Formula; Space group; Theory; Remark; Result
C₁₅H₁₁NOS₂; P1̄, no. 2; HSE06; -; "calculated least direct gap 3.06 eV; calculated band gap with spin-orbit coupling 3.04 eV"
KBi(SO₄)Cl₂; P2₁2₁2₁, no. 19; HSE06; -; "calculated least direct gap 5.40 eV; calculated band gap with spin-orbit coupling 4.30 eV; calculated least direct gap with spin-orbit coupling 4.40 eV"
Ag3Br2Cl; P3m1; HSE06; -; "calculated least direct gap 2.41 eV; calculated band gap with spin-orbit coupling 2.36 eV"
Mg5Ta4O15; P1; HSE06; -; calculated least direct gap 4.95 eV
Cu2Fe3P6TeO24; P1; HSE06; -; calculated least direct gap 0.18 eV
Cs2CuF4; Cmce; HSE06; -; calculated least direct gap 5.33 eV
MgIn₂SnAs₄ (magnesium indium tin arsenide); I4̄2m, no. 121; HSE06; -; calculated least direct gap 0.92 eV
ScCuZnAsP; P3m1, no. 156; HSE06; -; calculated least direct gap 0.96 eV
(As₂F₂)(AsCl₃)₆; P1̄, no. 2; HSE06; -; calculated least direct gap 2.82 eV
LaCuSe2; P21/c; HSE06; -; "calculated least direct gap 0.69 eV; calculated band gap with spin-orbit coupling 0.65 eV; calculated least direct gap with spin-orbit coupling 0.69 eV"
T′-Nd₂CuO₄; -; r2SCANh; 4f levels left out; calculated least direct gap 2.12 eV
orthorhombic HCl; -; HSE06; -; "calculated least direct gap 7.27 eV; calculated band gap with spin-orbit coupling 7.27 eV"